Simulation summary

Formula, Symmetry, Case, Theory, Remark, Result
PKU-5 (Al4B6O15), -, -, r2SCAN, -, high-frequency dielectric constant 2.58; vibrational part of the static dielectric constant 2.88; refractive index n 1.61; linear birefringence 0.060; sub-gap reflectivity R 0.054; electronic polarizability 20.2 Å³ per formula unit
Ag3VSe3S, R3m, "Fe on V's site, in the growth that favours it most", r²SCAN+rVV10 with HSE06 band edges, -, defect formation enthalpy with the Fermi energy at midgap 0.90 eV
orthorhombic B1 K1 Na2 O3, Pmmn, -, r²SCAN shifted to the HSE06 gap, -, refractive index along the a axis at 589 nm 1.56; refractive index n_b at 589 nm 1.53; refractive index along the c axis at 589 nm 1.58
trigonal Mo4 Nb2 W3, P-3m1, "+1% equibiaxial strain in (0001), other strain components zero", r2SCAN, -, min. optical phonon freq. at Γ (imag. as negative) 116.9 cm-1
orthorhombic As1 Bi1 Mo1 Ta1, Imm2, -, r2SCAN, -, volumetric mass density 10.78 g/cm3; mean distance to the closest neighbouring atom 2.736 angstrom; unit-cell parameter a 3.193 angstrom; unit-cell parameter b 4.006 angstrom; cell length c 13.51 angstrom; average distance from the Bi site to its 6 nearest neighbors 3.155 angstrom
NaGe2VO6, C2/c, -, r²SCAN+U shifted to the HSE06 gap, -, long-wavelength limit of the optical refractive index n_∞ 1.81; high-frequency dielectric constant 3.27; n at 589 nm 1.84; long-wavelength refractive-index anisotropy 0.075; birefringence Δn at 589 nm 0.084; Abbe's number 40
rhombohedral As4 Ga1 In4 Sb1, R3m, -, r2SCAN, -, min. optical phonon freq. at Γ (imag. as negative) 31.61 cm-1
monoclinic Np1 Pu2 Te6 Tl3, C2/m, -, r²SCAN+rVV10 shifted to the HSE06 gap, -, calculated E_onset − E_g 0.18 eV; direct absorption onset at α = 10 μm⁻¹ 2.63 eV; direct contribution to the absorption coefficient at 589 nm 3.9 per μm; ideal PCE at 0.5 μm absorber thickness (direct transitions only) 26.9 %
Ge-fresnoite (barium titanium germanate), P4bm, -, HSE06, -, calculated bandgap energy 5.61 eV
trigonal Cl6 Mg1 Na1 Sb1, P-31c, -, r²SCAN + SOC, -, spin splitting ΔE_VB 0.00 meV; valence-band linear Rashba/Dresselhaus spin-splitting coefficient 0.00 eV Å; spin-orbit-induced spin splitting in the conduction band 0.00 meV; spin-splitting coefficient α for conduction electrons 0.00 eV Å
wurtzite gallium nitride, -, nitrogen-site carbon next to gallium-site calcium (C_{N}–Ca_{Ga}), HSE06, -, "E_b (C_{N}[+] + Ca_{Ga}[+] ⇌ (C_{N}-Ca_{Ga})[2+], energy cost of separating the pair) 2.38 eV; E_b (C_{N}[0] + Ca_{Ga}[-] ⇌ (C_{N}-Ca_{Ga})[-], energy cost of separating the pair) 0.59 eV; E_b (C_{N}[-] + Ca_{Ga}[-] ⇌ (C_{N}-Ca_{Ga})[2-], energy cost of separating the pair) -1.33 eV"
tetragonal In1 Pt6 Zn1, P4/mmm, -, r2SCAN, -, elastic shear modulus 70.4 GPa; elastic modulus (E) 191 GPa; Poisson's ratio ν 0.36; volumetric mass density 18.1 g/cm3; bulk modulus −V(∂P/∂V) 227 GPa; A_U 0.57
(110)-oriented cubic Co1 Ga1 Ru1 Zr1 surface, F-43m, 6.5 Å thick layer, HSE06, doubtful: it includes the strain energy of another functional's geometry, surface energy σ 2.44 J/m²
Rb3Pr2HoTe6, C2/m, -, r²SCAN+rVV10, 4f levels left out, hull distance 4 meV/atom; volumetric mass density 5.29 g/cm3
tetragonal Br4 Co1 Cu2, I-42m, -, PBEsol, -, bulk modulus B_0 25 GPa
cubic In1 Ni1 Sn1, F-43m, -, r2SCAN, -, Ni 3d PDOS at E_F (states/eV/Ni atom) 0.29; In 5s PDOS at E_F (states/eV/In atom) 0.041; In 5p PDOS at E_F (states/eV/In atom) 0.22; Sn 5s PDOS at E_F (states/eV/Sn atom) 0.050; Sn 5p PDOS at E_F (states/eV/Sn atom) 0.34
monoclinic Cs3 Fe1 O3, P21/c, -, r2SCAN, without scattering by spins, "κ_lat along the a axis at 300 K from the phonon Boltzmann equation in r2SCAN 0.48 W/(m·K); lattice thermal conductivity along the b axis at 300 K (BTE, r2SCAN) 0.45 W/(m·K); c-axis phonon thermal conductivity κ_ph at T = 300 K (Boltzmann transport equation, r²SCAN meta-GGA) 0.54 W/(m·K); isotope-pure κ_ph at T = 300 K, averaged over directions (BTE, r2SCAN) 0.50 W/(m·K); phonon thermal conductivity κ_ph in the direction where it is highest, from the Boltzmann equation with r2SCAN at 300 K 0.61 W/(m·K)"
orthorhombic Fe1 Li1 O4 V1, Pnma, -, r²SCAN+U, -, volumetric mass density 3.78 g/cm3; energy above the convex hull of competing phases 26 meV/atom
monoclinic Al13 Ru4, C2/m, -, r2SCAN, -, shortest Ru–Al distance 2.45 angstrom; Al–Al nearest-neighbor distance 2.59 angstrom
tetragonal Al1 In1 Sc1 Zr1, P4mm, -, r2SCAN, -, ε_2^inter(3 eV) 15; ε_2^inter(5 eV) 10
Ca2FeIr3Si4, P-4m2, -, r2SCAN, -, calculated bandgap energy 0.00 eV
tetragonal Ge1 In2 S1, I-42d, -, PET-MAD-S 1.6 (machine-learned potential), -, bulk modulus B_0 55 GPa
Sc2Hf2Zr, R-3m, -, r2SCAN, -, real part of the relative permittivity at 633 nm -3.8; imaginary relative permittivity (2nk) at 633 nm 16
cubic In1 Nb1 Ti2, Fm-3m, -, PBEsol, -, formation energy -0.14 eV/atom
monoclinic F2 Fe1 O2 Sb1, C2/c, "neutral fluorine vacancy defect (v_{F}), F-rich", r²SCAN+U, -, ΔM_tot 1 μB
triclinic Hg1 In2 Se1 Te3, P1, -, HSE06, -, calculated smallest valence-to-conduction band separation at the same k-point 1.27 eV
Pt2SbN3, P21, -, r2SCAN, -, N(E) within ~0.4 eV of E_F 0.198 states/eV per atom
orthorhombic La1 S3 Sc1, Pnma, -, r²SCAN + SOC, -, spin splitting ΔE_VB 0.00 meV; valence-band linear Rashba/Dresselhaus spin-splitting coefficient 0.00 eV Å; spin-orbit-induced spin splitting in the conduction band 0.00 meV; spin-splitting coefficient α for conduction electrons 0.00 eV Å
orthorhombic Ag1 Pa1 Pb2 S5, Cmc21, -, r²SCAN+rVV10, -, hull distance 4 meV/atom; atomization energy per atom 4.53 eV/atom; volumetric mass density 6.80 g/cm3; DFT+SOC formation energy -0.965 eV/atom
tetragonal Cl4 Cs2 Ge1 I2, I4/mmm, -, r²SCAN+rVV10, -, normalized first moment of the occupied I 5p projected density of states about the VBM -0.97 eV; Cl 3p orbital occupancy per atom 5.5; normalized first moment of the occupied Cl 3p projected density of states about the VBM -2.41 eV
orthorhombic Cu1 Ir1 Pt1 Zr1, Pmmm, -, r2SCAN, -, mean imaginary dielectric constant ε₂ due to interband transitions at wavelengths of 800 to 2500 nm 19
Ba3ZnU2O9, P-3m1, -, r²SCAN+U, -, calculated smallest valence-to-conduction band separation at the same k-point 2.60 eV; calculated band gap including spin-orbit coupling 2.31 eV